Simulation summary

| Compound | Space group | Method | Result |
|---|---|---|---|
| Li3TlF6 | Pna21 | r²SCAN+rVV10 | volume of the conventional unit cell (Z = 4) 433.2 Å³ |
| monoclinic RhNi₂Ge | P2₁ | DFT-r2SCAN | conventional cell volume 96.72 Å³; number of formula units Z 2 |
| monoclinic La₂AsBr₂ | C2/m | r²SCAN+D3(BJ) | volume of the conventional unit cell 324.3 Å³; number of formula units Z 2; volume per atom 32.43 Å³ |
| triclinic Cd₂CsSe₃ | P1 | r²SCAN+rVV10 | unit-cell volume 395.3 Å³; number of formula units Z 2 |
| Ti2NbZn | Fm-3m | PET-OMat-S (machine-learned potential) | cell volume V (Z = 4) 264.2 Å³ |
| monoclinic SnTl₂GeCl₆ | Pm | SevenNet-0 (machine-learned potential) | unit cell volume 333.7 Å³; number of formula units Z 1 |
| MgBeSiC2 | P3m1 | DFT-r2SCAN | unit-cell volume 47.40 Å³; number of atoms in the cell 5; volume per atom 9.480 Å³ |
| tetragonal AsSe | I4/mmm | rev-vdW-DF2 | cell volume 187.0 Å³; number of atoms in the cell 8 |
| tetragonal Al₇Cu | P4/mmm | DFT-PBEsol | unit cell volume (8 atoms) 123.4 Å³ |
| BaAuGa2 | Cmcm | DFT-PBEsol | conventional cell volume (Z = 4) 382.1 Å³ |
| tetragonal Mn₄N₃ | I4/mmm | DFT-r2SCAN | conventional cell volume (Z = 2) 142.0 Å³ |
| orthorhombic PdFe₃ | Pmmn | DFT-r2SCAN | unit cell volume 104.9 Å³; number of formula units Z 2; volume per atom 13.11 Å³ |
| orthorhombic Cu₂TiP | Cmcm | DFT-r2SCAN | unit cell volume 203.4 Å³; number of formula units Z 4 |
| CuAg4 | Immm | SevenNet-l3i5 (machine-learned potential) | volume of the unit cell 169.1 Å³; number of atoms in the cell 10 |
| orthorhombic TiTa₂HfSi₂ | Pmc2₁ | r²SCAN+SOC | volume of the unit cell (12 atoms) 196.5 Å³ |
| cubic BaKP | F4̄3m | SOGGA | volume of the conventional unit cell 424.2 Å³; number of atoms in the cell 12; volume per atom 35.35 Å³ |
| ZrPdSi | P-6m2 | DFT-HSE06 | volume of the conventional unit cell 49.49 Å³; number of formula units Z 1 |
| tetragonal Ga₂AgZr | P4/mmm | MACE-MPA-0 (machine-learned potential) | unit cell volume 72.01 Å³; number of formula units Z 1 |
| zinc-blende SiGe | - | GFN1-xTB (tight binding) | unit cell volume 185.1 Å³; number of formula units Z 4; volume per atom 23.14 Å³ |
| tetragonal CoRuSr₂Si₂ | P4̄m2 | DFT-PBEsol | volume of the unit cell (Z = 1) 137.5 Å³ |
| cubic ReTa | Pm3̄m | SevenNet-0 (machine-learned potential) | conventional cell volume (2 atoms) 32.90 Å³ |
| rhombohedral WNb₂HfC₄ | R3m | HSE12s | unit cell volume (hexagonal axes, 24 atoms) 265.5 Å³ |
| orthorhombic HfGe₂SiO₈ | Pmmm | SevenNet-l3i5 (machine-learned potential) | volume of the conventional unit cell 122.0 Å³; number of atoms in the cell 12; volume per atom 10.17 Å³ |
| tetragonal ordered Ge₀.₇₅Si₀.₂₅ | P4̄m2 | DFT-PBEsol | unit cell volume (8 atoms) 177.4 Å³ |
| tetrahedrite-type Cu₁₂Sb₄Se₁₃ | - | DFT-r2SCAN | volume of the conventional unit cell (Z = 2) 1265 Å³; volume per atom 21.81 Å³ |
| trirutile-type Li2MoF6 | P42/mnm | DFT-PBEsol | unit-cell volume 199.7 Å³; number of atoms in the cell 18 |
| orthorhombic HfErC₄ | Pmmm | PET-OMat-S (machine-learned potential) | volume of the conventional unit cell (6 atoms) 61.92 Å³ |
| orthorhombic Al₆In₆SbAs₁₁ | P222₁ | r²SCAN+rVV10 | conventional cell volume (48 atoms) 1234 Å³ |
| cubic Co | Fd3̄m | EAM (force field) | conventional cell volume (24 atoms) 292.4 Å³ |
| Ti4Rh5Al | P4/mmm | DFT-r2SCAN | volume of the unit cell 144.3 Å³; number of formula units Z 1 |
| tetragonal Ta₂CaK₂O₇ | I4/mmm | DFT-r2SCAN | unit cell volume 339.3 Å³; number of atoms in the cell 24 |
| AgSbSe2 | R-3m | DFT (LDA) | unit-cell volume (hexagonal axes, Z = 3) 269.0 Å³ |